First-principles data

Crystal	Symmetry	Theory	Remark	Magnetic moment [μB/formula unit]
MgF2 (magnesium fluoride)	R-3	r2SCAN+U	-	0.00
Zr2Al4C5	R-3m	r2SCAN	-	0.00
CdCu2SiTeS3	Cm	r2SCAN+rVV10	-	0.00
Mn3CdSe2Te2	R3m	AM05	not the ground state	14.98
Tc3AlCu3LaO12	R-3	HSE06	-	6.0
Pt14RhV	P4/mmm	r2SCAN	-	1.54
ZrBi	P63/mmc	PBE	-	0.00
Rh5Ni2Li7B4	Cmmm	r2SCAN	-	0.00
Rh2NiFe	I-4m2	r2SCAN	-	5.30
Zr2InSn3H4	C2	r2SCAN	-	0.00
BeGeN2	P41212	r2SCAN	-	0.00
Cd3Au4Mn	I4/mmm	WC	another spin order may be lower	4.10
Al2AgCo2	I4/mmm	r2SCAN	another spin order may be lower	2.68
TiSn2O6	Cmmm	r2SCAN	-	0.00
PtCuMnSc	F-43m	r2SCAN+SOC	another spin order may be lower	4.33
LaIrIn2	Cmcm	PBE	-	0.00